r²SCAN run on NaSr4B3N6 (Im-3m) finished: energy above hull = 0.0 meV/atom, cohesive energy = 5.22 eV/atom, density = 3.80 g/cm³ [lab value: density 3.754 g/cm³ (cubic, calculated from X-ray cell)]